Calculated properties

## diamond cubic silicon (space group Fd-3m), nearest-neighbor C<sub>Si</sub>–Sn<sub>Si</sub> pair
HSE06 results
binding energy (positive if they attract) (C_Si(0) + Sn_Si(0) → C_Si–Sn_Si(0)): 0.32 eV

## Li<sub>2</sub>Mo<sub>2</sub>O<sub>5</sub>(SeO<sub>3</sub>)<sub>2</sub> (space group Pmn2<sub>1</sub>)
HSE06 results
energy of formation: -1.59 eV/atom